Simulation summary

Compound & Space group & Functional & Remark & Result \\
\hline
YAg$_{4}$ & I4/m & DFT (r2SCAN) & - & elastic constant (C11) 120 GPa; elastic constant (C12) 74.1 GPa; elastic constant (C13) 80.8 GPa; elastic constant (C33) 103 GPa; elastic constant (C44) 42.1 GPa; elastic constant (C66) 36.4 GPa \\
Tutton salt Rb$_{2}$Mg(SO$_{4}$)$_{2}$·6H$_{2}$O & - & DFT (r2SCAN) & - & elastic constant (C46) -0.1 GPa \\
Bi(SO$_{3}$)F & P2$_{1}$/m & DFT (r2SCAN) & elastically unstable & elastic constant (C11) 68.0 GPa; elastic constant (C12) 7.5 GPa; elastic constant (C13) 8.0 GPa; elastic constant (C22) 135 GPa; elastic constant (C23) 14.5 GPa; elastic constant (C33) 75.5 GPa \\
GaVO$_{3}$ & P6$_{3}$/mmc & r2SCAN+U & elastically unstable & elastic constant (C11) 248 GPa; elastic constant (C12) 255 GPa; elastic constant (C13) 167 GPa; elastic constant (C33) 281 GPa; elastic constant (C44) 100 GPa \\
InCrTeO$_{6}$ & P-31c & r2SCAN+U & - & elastic constant (C11) 337 GPa; elastic constant (C12) 139 GPa; elastic constant (C13) 115 GPa; elastic constant (C33) 217 GPa; elastic constant (C44) 85.1 GPa; elastic constant (C15) 1.1 GPa \\
SrBi$_{2}$ & P2$_{1}$/m & r2SCAN+rVV10 & - & elastic constant (C44) 21.4 GPa; elastic constant (C55) 16.4 GPa; elastic constant (C66) 29.7 GPa; elastic constant (C15) -2.3 GPa; elastic constant (C25) -3.4 GPa; elastic constant (C35) -1.7 GPa \\
Ba4As2Te & I41/amd & r2SCAN+rVV10 & - & elastic constant (C11) 45.1 GPa; elastic constant (C12) 34.4 GPa; elastic constant (C13) 9.7 GPa; elastic constant (C33) 27.2 GPa; elastic constant (C44) 9.2 GPa; elastic constant (C66) 9.4 GPa \\
LiLa$_{2}$FeO$_{6}$ & R-3 & r2SCAN+U & - & elastic constant (C15) 10.9 GPa \\
Y$_{2}$PdPt & Pmn2$_{1}$ & DFT (r2SCAN) & - & elastic constant (C11) 143 GPa; elastic constant (C12) 87.3 GPa; elastic constant (C13) 98.2 GPa; elastic constant (C22) 119 GPa; elastic constant (C23) 70.1 GPa; elastic constant (C33) 146 GPa \\
Y$_{5}$Fe & C2/m & DFT (r2SCAN) & - & elastic constant (C11) 80.5 GPa; elastic constant (C12) 23.8 GPa; elastic constant (C13) 22.4 GPa; elastic constant (C22) 89.8 GPa; elastic constant (C23) 26.5 GPa; elastic constant (C33) 75.4 GPa \\
Hg$_{2}$SeS & P3m1 & r2SCAN+rVV10 & - & elastic constant (C11) 73.9 GPa; elastic constant (C12) 50.7 GPa; elastic constant (C13) 42.9 GPa; elastic constant (C33) 87.7 GPa; elastic constant (C44) 9.9 GPa; elastic constant (C14) -1.2 GPa \\
vanadium borate & P2$_{1}$/m & r2SCAN+U & - & elastic constant (C11) 268 GPa; elastic constant (C12) 81.6 GPa; elastic constant (C13) 106 GPa; elastic constant (C22) 316 GPa; elastic constant (C23) 157 GPa; elastic constant (C33) 321 GPa \\
Gd$_{2}$Fe$_{12}$P$_{7}$ & Pm & DFT (r2SCAN) & - & elastic constant (C44) 86.6 GPa; elastic constant (C55) 85.8 GPa; elastic constant (C66) 84.7 GPa; elastic constant (C15) 6.6 GPa; elastic constant (C25) -6.0 GPa; elastic constant (C35) 2.6 GPa \\
CuBSeS & I2$_{1}$2$_{1}$2$_{1}$ & DFT (r2SCAN) & - & elastic constant (C11) 159 GPa; elastic constant (C12) 77.7 GPa; elastic constant (C13) 81.0 GPa; elastic constant (C22) 171 GPa; elastic constant (C23) 86.9 GPa; elastic constant (C33) 157 GPa \\
Y$_{2}$Ru$_{2}$Ge$_{2}$C & C2/m & DFT (r2SCAN) & - & elastic constant (C44) 92.7 GPa; elastic constant (C55) 55.1 GPa; elastic constant (C66) 56.6 GPa; elastic constant (C15) 12.4 GPa; elastic constant (C25) 12.6 GPa; elastic constant (C35) -14.5 GPa \\
Ca$_{3}$CoIrO$_{6}$ & C2/c & r2SCAN+U & - & elastic constant (C11) 199 GPa; elastic constant (C12) 92.1 GPa; elastic constant (C13) 90.5 GPa; elastic constant (C22) 193 GPa; elastic constant (C23) 79.2 GPa; elastic constant (C33) 236 GPa \\
pyrochlore Sm$_{2}$Tc$_{2}$O$_{7}$ & - & DFT (r2SCAN) & - & elastic constant (C11) 318 GPa; elastic constant (C12) 143 GPa; elastic constant (C44) 106 GPa \\
Sr$_{3}$Te$_{2}$S & P-3m1 & r2SCAN+rVV10 & - & elastic constant (C11) 73.2 GPa; elastic constant (C12) 21.8 GPa; elastic constant (C13) 28.7 GPa; elastic constant (C33) 66.6 GPa; elastic constant (C44) 35.2 GPa; elastic constant (C14) 10.1 GPa \\
C$_{14}$H$_{13}$Ag$_{2}$NO$_{5}$P$_{2}$ & P-1 & r2SCAN+rVV10 & - & elastic constant (C11) 21.1 GPa; elastic constant (C12) 6.3 GPa; elastic constant (C13) 12.8 GPa; elastic constant (C22) 26.8 GPa; elastic constant (C23) 12.0 GPa; elastic constant (C33) 21.8 GPa \\
Sr$_{2}$PtIrO$_{6}$ & C2/m & DFT (r2SCAN) & - & elastic constant (C46) -0.1 GPa \\
CoAuO2 & P63/mmc & r2SCAN+U & - & elastic constant (C11) 335 GPa; elastic constant (C12) 118 GPa; elastic constant (C13) 138 GPa; elastic constant (C33) 487 GPa; elastic constant (C44) 39.3 GPa \\
CsErZnSe$_{3}$ & Cmcm & r2SCAN+rVV10 & - & elastic constant (C11) 74.3 GPa; elastic constant (C12) 16.5 GPa; elastic constant (C13) 12.2 GPa; elastic constant (C22) 40.0 GPa; elastic constant (C23) 12.5 GPa; elastic constant (C33) 90.9 GPa \\
AgBi$_{4}$F$_{13}$ & I-4 & DFT (r2SCAN) & - & elastic constant (C16) 2.9 GPa \\
C$_{12}$H$_{8}$CdCl$_{2}$N$_{2}$ & C2/c & r2SCAN+rVV10 & elastically unstable & elastic constant (C46) -2.9 GPa \\